DFT results

crystal & theory & remark & κ_AF(600 K) [W/m-K] \\
\hline
amorphous 64SiO2-36Li2O (mol%) & r²SCAN+rVV10 & a learned potential made the glass; this method failed its lab check; its conductivities tend to be low & 1.24 \\